r2SCAN run on Al3PdSr [Pnma] finished: permittivity at 633 nm (ε1) = -1.6, permittivity at 633 nm (ε2) = 18
r²SCAN+U run on Mg2Mn3O8 [C2/m] finished: net moment = 0.00 μB per atom